r²SCAN predicts that GeSi5N8 (I-4) has a calculated band gap of 4.3 eV.

GW (G₀W₀@PBE) predicts that Ge3Si (P-4m2) has a calculated smallest direct gap of 1.006 eV.

PBEsol, quasi-harmonic to first order predicts that Tl4TmNa3 (Im-3m) has a mean linear thermal expansion at 300 K by PBEsol of 25.2 10⁻⁶/K, a mean Grüneisen parameter at 300 K by PBEsol of 1.58 and a thermal pressure coefficient at 300 K by PBEsol of 2.53 MPa/K.

PBEsol with the coupling to phonons predicts that GaCdMg (F-43m) has a Sommerfeld coefficient γ of 3.30 mJ/(mol K²).